| Compound | Symmetry | Theory | Average total dielectric constant (electronic + ionic) | Average polar optical phonon energy ħω_po [meV] | Average phonon energy [meV] |
|---|---|---|---|---|---|
| Cu3NbSe2S2 | Cmm2 | r2SCAN | 6.9 | 42 | 23 |